First-principles data

We ran DFT-r2SCAN on ScAg2Zn9 intermetallic (space group R-3m) and found that its bare intraband plasma frequency ħω_p is 3.47 eV, its minimum unscreened plasma energy over polarizations is 3.39 eV, its lowest plasmon energy ħω_pl is 11.74 eV, its solar absorptance of an opaque sample is 37 %, its visible light transmittance of a 10 nm film is 15 % and its spectral extent of optical hyperbolicity is 0.00 eV.
When the scandium rhodium palladium boride ScRh2PdB (space group P4/mmm) is calculated with DFT-r2SCAN, the bare intraband plasma frequency ħω_p is 1.53 eV, the minimum unscreened plasma energy over polarizations is 1.03 eV, the lowest plasmon energy ħω_pl is 13.90 eV, the solar absorptance of an opaque sample is 43 %, the visible light transmittance of a 10 nm film is 14 % and the spectral extent of optical hyperbolicity is 0.00 eV.